Crystal & Symmetry & Functional & Remark & Result \\
\hline
Co3Cu2Ge & Cmmm & GGA-PBEsol & - & unit cell volume (Z = 2) 132.8 Å³; volume per atom 11.07 Å³ \\
BeGeP2 & I-42d & DFT-LDA & - & unit cell volume 269.2 Å³; number of formula units Z 4 \\
LaRuAl & C2/m & MACE-MPA-0 (machine-learned potential) & - & unit cell volume (12 atoms) 270.7 Å³ \\
Hf3Se & Cmcm & r²SCAN & - & unit cell volume 318.4 Å³; number of formula units Z 4 \\
RuNiSi₄ & P4/mmm & GGA-PBEsol & - & unit cell volume (6 atoms) 83.28 Å³ \\
ordered W₀.₅Mo₀.₅Te₂ & Pmma & optB88-vdW & - & unit cell volume (12 atoms) 329.3 Å³ \\
TiNbN₂ & I4₁/amd & MS1 & - & unit cell volume (16 atoms) 162.4 Å³ \\
Na₅CoO₂Se & P4/mmm & r²SCAN+rVV10 & - & unit cell volume (9 atoms) 169.3 Å³; volume per atom 18.81 Å³ \\
InSb & I-4m2 & PET-OMat-S (machine-learned potential) & doubtful & unit cell volume 146.0 Å³; number of formula units Z 2 \\
KO3Br & R3m & r²SCAN & - & unit cell volume (hexagonal axes, 15 atoms) 251.7 Å³ \\
Cs2AgInCl6 double perovskite & Fm-3m & HSE & - & unit cell volume (40 atoms) 1193 Å³ \\
B2 TlCl & - & BEEF-vdW & - & unit cell volume (2 atoms) 62.12 Å³; volume per atom 31.06 Å³ \\